Simulation summary

Formula  Symmetry  Functional  Result
Y<sub>4</sub>SnS<sub>2</sub>  Cmcm, No. 63  r2SCAN+rVV10  maximum ρλ over the transport axes 38.1 ×10⁻¹⁶ Ω m²
Zr2NiIr  P21/m  r²SCAN  maximum ρλ over the transport axes 17.2 ×10⁻¹⁶ Ω m²
DyCd2  P6/mmm  r²SCAN  maximum ρλ over the transport axes 15.1 ×10⁻¹⁶ Ω m²
NaEuPt<sub>2</sub>P<sub>2</sub>  P6<sub>3</sub>/mmc, No. 194  r²SCAN  maximum ρλ over the transport axes 33.2 ×10⁻¹⁶ Ω m²; degree of spin polarization of the current -37 %
Mn<sub>5</sub>Rh<sub>6</sub>Ge  Immm, No. 71  r²SCAN  maximum ρλ over the transport axes 50.4 ×10⁻¹⁶ Ω m²
Ti<sub>2</sub>Ta<sub>3</sub>B<sub>6</sub>  Cmmm, No. 65  r²SCAN  maximum ρλ over the transport axes 29.6 ×10⁻¹⁶ Ω m²
CrRh<sub>4</sub>  I4/mmm, No. 139  r²SCAN  maximum ρλ over the transport axes 15.9 ×10⁻¹⁶ Ω m²
Ca<sub>2</sub>Sc<sub>3</sub>S<sub>6</sub>  C2/m, No. 12  r²SCAN  maximum ρλ over the transport axes 38.9 ×10⁻¹⁶ Ω m²